1. yttrium monoselenide in #186: r2SCAN meta-GGA unit cell volume (4 atoms) 127.4 Å³
2. In4GaP4Sb in #44: MACE-MPA-0 (machine-learned potential) cell volume 543.6 Å³, number of formula units Z 2